{"compound": "In1 S1 Te1", "space_group": "Cmcm, no. 63", "method": "HSE", "lowest optical phonon frequency at Γ (imaginary shown as negative) [1/cm]": -74.75}
{"compound": "Ca2Ge(100) (Pnma)/Na2PtO2(001) (Immm) stack", "method": "r2SCAN+rVV10 with HSE06 band edges", "Ev(film) - Ev(substrate) [eV]": 2.65, "Ec(film) - Ec(substrate) [eV]": 0.16}
{"compound": "Fm-3m NaBr(110) on Fd-3m ZnAl2O4(110), fit 2", "method": "r2SCAN+rVV10", "work of separation [J/m^2]": 0.728, "shortest interfacial contact distance [angstrom]": 2.10, "dipole potential step across the interface [eV]": -1.50}
{"compound": "Co1 Cr2 Fe3 O24 P6", "space_group": "R3, no. 146", "method": "r2SCAN+U", "computed direct-gap volume deformation potential aV [eV]": -3.88, "logarithmic derivative of the magnetic moment with respect to volume": 0.13, "B [GPa]": 156}
{"compound": "zinc blende ZnTe", "method": "PBE0", "computed band-gap energy [eV]": 2.77, "observed": "band gap = 2.25 eV (zinc blende)"}
{"compound": "Hf8 In1 Pd3", "space_group": "P4/mmm, no. 123", "method": "r²SCAN", "number of electrons outside the atoms per formula unit": 0.53}
{"compound": "Mo8 Ta3", "space_group": "C2/m, no. 12", "method": "r²SCAN", "occupation n_5d per Ta atom": 3.9, "band center ε_5d − EF of occupied Ta states [eV]": -2.47, "occupation n_4d per Mo atom": 5.2, "band center ε_4d − EF of occupied Mo states [eV]": -2.55}
{"compound": "Mn2Au(001) (I4/mmm) on P2O5(100) (Pnma)", "method": "r2SCAN+rVV10 with HSE06 band edges", "remark": "this method failed a lab check: a barrier's change between two metals on one substrate", "electron injection barrier [eV]": 1.05, "hole injection barrier [eV]": 6.55}
{"compound": "F1 Pr1 Se1", "space_group": "P4/nmm, no. 129", "method": "r²SCAN", "E_form [eV/atom]": -3.23}
{"compound": "Ga1 Li2", "space_group": "Cmcm, no. 63", "system": "uniaxial strain ε = +2% along [010]", "method": "GGA-PBEsol", "lowest optical phonon frequency at Γ (imaginary shown as negative) [1/cm]": 76.57}
{"compound": "WS2(0001) (P63/mmc)/ThOS(001) (P4/nmm) interface", "method": "r2SCAN+rVV10", "work of separation [J/m^2]": 0.302, "shortest interfacial contact distance [angstrom]": 3.39, "dipole potential step across the interface [eV]": -0.0162}
{"compound": "amorphous Ge8Se58Si34", "method": "r2SCAN+rVV10", "remark": "a learned potential made the glass", "mean Z*_Ge [e]": 1.76, "mean Z*_Se [e]": -1.30, "mean Z*_Si [e]": 1.81}